r2SCAN+rVV10 gives AgBiP2Se6 (2L) a perpendicular interlayer spring constant per unit area (k⊥) of 40.9 GPa/nm, a shear stiffness Ks of 18.1 GPa/nm and a vertical separation Δz from the lower layer's top atom to the upper layer's bottom atom of 3.08 Å.

r2SCAN+rVV10 predicts that SnI4O12 (2L) (remark: this method failed a lab check: normal stiffness) has a perpendicular interlayer spring constant per unit area (k⊥) of 132.9 GPa/nm.

r2SCAN+rVV10 predicts that ScTe3 (2L) has a perpendicular interlayer spring constant per unit area (k⊥) of 55.9 GPa/nm, a shear stiffness Ks of 13.4 GPa/nm and a vertical separation Δz from the lower layer's top atom to the upper layer's bottom atom of 3.74 Å.

r2SCAN+rVV10 gives bilayer ZrNCl (remark: this method failed a lab check: normal stiffness) a perpendicular interlayer spring constant per unit area (k⊥) of 48.8 GPa/nm.

r2SCAN+rVV10 predicts that ScHCl (2L) (remark: this method failed a lab check: normal stiffness) has a perpendicular interlayer spring constant per unit area (k⊥) of 51.3 GPa/nm.

r2SCAN+rVV10 gives HfGeTe (2L) a perpendicular interlayer spring constant per unit area (k⊥) of 35.7 GPa/nm, a shear stiffness Ks of 35.2 GPa/nm and a vertical separation Δz from the lower layer's top atom to the upper layer's bottom atom of 3.03 Å.

r2SCAN+rVV10 predicts that bilayer VC4O4F(H2O)2 (remark: this method failed a lab check: normal stiffness) has a perpendicular interlayer spring constant per unit area (k⊥) of 114.8 GPa/nm.

r2SCAN+rVV10 predicts that bilayer As2S3 (group 2) (remark: this method failed a lab check: normal stiffness) has a perpendicular interlayer spring constant per unit area (k⊥) of 60.7 GPa/nm.